C$_{9}$H$_{11}$BBrF$_{4}$FeO$_{2}$Sb [P$\bar{1}$, No. 2]
functional: r2SCAN+rVV10
theoretical min. direct gap: 3.42 eV
theoretical band gap with SOC: 3.38 eV

CaFe$_{2}$Si$_{2}$ [I4/mmm, No. 139]
functional: r²SCAN
maximum local moment m$_{max}$: 2.35 μB
saturation magnetization: 0.00 T
magnitude of the spin polarization at the Fermi level: 0.00 %
energy of the lowest non-ferromagnetic order relative to the ferromagnetic state: -7 meV per magnetic atom

Na$_{2}$RaP$_{2}$ [I4/mmm, No. 139]
functional: r2SCAN+rVV10 shifted to the HSE06 gap
long-wavelength refractive index: 2.76
optical dielectric constant: 7.63
589 nm refractive index: 2.75
birefringence in the long-wavelength limit: 0.314
Δn at 589 nm: 0.257
lowest photon energy with direct absorption coefficient α$_{dir}$ ≥ 1 μm⁻¹: 1.15 eV

CoIr(001) slab [I4$_{1}$/amd, No. 141], terminated by CoIr over CoIr
functional: r²SCAN
out-of-plane displacement of outer iridium atoms (positive away from the slab centre): -0.01 Å
out-of-plane displacement of outer cobalt atoms (positive away from the slab centre): -0.01 Å